| crystal | symmetry | functional | volume of the unit cell [Å³] | number of atoms in the cell | volume per atom [Å³] |
|---|---|---|---|---|---|
| Al1 V6 Zn1 | Amm2, no. 38 | r²SCAN | 223.7 | 16 | 13.98 |